Simulation summary

| Crystal | Space group | Case | Method | Result | measured |
|---|---|---|---|---|---|
| monoclinic NaSbS2 | C2/c | - | r²SCAN | K0 26 GPa | - |
| Cs2AgRuCl6 | P-3m1 | - | HSE06 | calculated direct gap Eg^dir 2.08 eV | - |
| ScTi2PtN | I4/mcm, no. 140 | - | r²SCAN | mean net atomic charge of Sc from Bader analysis 1.67 e; mean net atomic charge of Ti from Bader analysis 1.46 e; mean net atomic charge of Pt from Bader analysis -2.66 e; mean net atomic charge of N from Bader analysis -1.93 e | - |
| CuAlS2 | P6_3/mmc, no. 194 | +1.2% uniaxial strain parallel to [11-20] | GAM | wavenumber of the lowest-lying optical phonon at the Brillouin zone centre (negative if imaginary) 25.68 cm-1; one-third of the trace of the high-frequency dielectric tensor 6.087; n∞ (orientational average) 2.467 | unstrained CuAlS2 (chalcopyrite, I-42d): refractive index 2.4 |